Computed values

ordered Na$_{0.25}$Li$_{0.75}$NbO$_{3}$ (Im-3) | r²SCAN | convex hull distance ΔE$_{hull}$ 26 meV per atom | cohesive energy 6.04 eV per atom | D$_{calc}$ 4.67 g/cm3